Computed values

| crystal | space group | functional | mean Bader charge (Au) [e] | mean Bader charge (Zn) [e] | mean Bader charge (Al) [e] |
|---|---|---|---|---|---|
| Au12Zn5Al2 | C2/m, monoclinic | DFT-r2SCAN | -0.60 | 0.65 | 2.01 |